First-principles data

r2SCAN with HSE06 band edges predicts that strontium at the lead position (SrPb) in aragonite-type PbCO3 (in the growth environment that most promotes this defect) has an E_f(q = 0, EF = E_VBM) of 0.01 eV.
r2SCAN with HSE06 band edges predicts that a vacancy on the titanium sublattice (VTi) in Ti2FePtSb2 (I-42d) (in the growth environment that most promotes this defect) has an E_f(q = 0, EF = E_VBM) of 1.80 eV, an E_f(q = -2, EF = E_VBM) of 2.67 eV, an E_f(q = -3, EF = E_VBM) of 3.64 eV and an E_f(q = -4, EF = E_VBM) of 4.66 eV.
r2SCAN+rVV10 with HSE06 band edges gives molybdenum at the tungsten position (MoW) in 2H-WSe2 (in the growth environment that most promotes this defect) (remark: further charges may be stable) an E_f(q = 0, EF = E_VBM) of -0.01 eV.
r2SCAN with HSE06 band edges predicts that Cl on O's site in SrSiO3 (Pm-3m) (in the growth that favours it most) has an E_f(q = +1, EF = E_VBM) of 1.66 eV and an E_f(q = 0, EF = E_VBM) of 6.36 eV.